First-principles data

formula; space group; system; method; remark; result; experiment
Ba-Zn-In-Sn compound BaZnInSn2; I-4m2; -; r2SCAN; -; "interband contribution to ε2 at 3 eV 15; interband contribution to ε2 at 5 eV 4.6"; -
Zr-Ti compound Zr4Ti3; P63/m; -; r2SCAN; -; "partial DOS of Zr 4d states at EF per eV and Zr atom 0.89; partial DOS of Ti 3d states at EF per eV and Ti atom 0.85"; -
nickel rhodium fluoride NiRhF6; R-3; (0001) surface plane, Ni-terminated, with 3 F beneath; r2SCAN; -; work function 8.4 eV; -
Sc-Ir-Au-Zn compound Sc4IrAu2Zn; R-3m; -; r2SCAN; -; "ε1 at 633 nm -2.5; imaginary part of the dielectric function at 633 nm 11"; -
tantalum chromium nitride Ta3Cr3N; Fd-3m; -; r2SCAN; -; "number of electrons in occupied 5d states per Ta atom 3.8; mean energy of the filled tantalum 5d states measured from the Fermi level -2.87 eV; number of electrons in occupied 3d states per Cr atom 5.1; mean energy of the filled chromium 3d states measured from the Fermi level -2.18 eV; number of electrons in occupied 2p states per N atom 4.1; mean energy of the filled nitrogen 2p states measured from the Fermi level -6.59 eV"; -
ordered GeTe0.5Se0.5 (1 0 0); Pmc21; GeSe-terminated, with GeTe beneath, from the bulk band edges; r2SCAN+rVV10; -; surface ionisation energy 4.8 eV; -
lead titanium oxide Pb9Ti5O28; Cmmm; -; r2SCAN+U+rVV10; -; total magnetic moment per atom 0.0 μB per atom; -
barium lanthanum sulfide Ba9La2S12; C2/m; -; HSE06; -; theoretical band gap with SOC 3.12 eV; -
strontium manganese tantalum oxide Sr2MnTaO6; C2/m; -; r2SCAN+U; -; "DOS effective mass md* of the conduction band 2.3 m_0; effective density of states at the conduction band edge at 300 K 8.9e+19 cm⁻³; spacing of the two lowest conduction bands in the spin channel of the CBM 1.40 eV; hole eff. mass 0.80 m_0; density-of-states mass md* for holes 1.8 m_0; effective density of states in the valence band at 300 K 6.3e+19 cm⁻³"; -
titanium niobium nitride TiNb5N6; R32; -; PBEsol; -; K0 326 GPa; -
La2SiO5; P21/c; -; HSE06; -; "theoretical minimum direct energy gap 6.30 eV; theoretical band gap with SOC 6.22 eV"; optical gap = 4.94 eV (undoped, indirect-allowed Tauc plot, diffuse reflectance)
barium germanide Ba2Ge; Pnma; nitrogen at the germanium position; r2SCAN with HSE06 band edges; further charges may be stable; "(1+/0) CTL above the VBM 0.31 eV; donor ionization energy (1+/0) 0.00 eV"; -